Formula & Symmetry & System & Method & Result \\
\hline
Cs2NaScP2 & Ibam & at 600 K & r2SCAN+rVV10 & third-order anharmonic force in classically sampled thermal configurations as a percent of the harmonic force 30; percentage contribution of four-phonon processes to the scattering of heat-carrying phonons 20; coherence contribution to lattice thermal conductivity in percent 16 \\
dilithium cyanamide & I4/mmm, No. 139 & calculated at 600 K & r²SCAN & third-order anharmonic force in classically sampled thermal configurations as a percent of the harmonic force 24 \\
bartelkeite (PbFeGe3O7(OH)2·H2O) & - & calculated at 300 K & r2SCAN+U & third-order anharmonic force in classically sampled thermal configurations as a percent of the harmonic force 16 \\
Bi1 O4 Ru1 & Pc, No. 7 & calculated at 300 K & r²SCAN & third-order anharmonic force in classically sampled thermal configurations as a percent of the harmonic force 15; percentage contribution of four-phonon processes to the scattering of heat-carrying phonons 7; coherence contribution to lattice thermal conductivity in percent 16 \\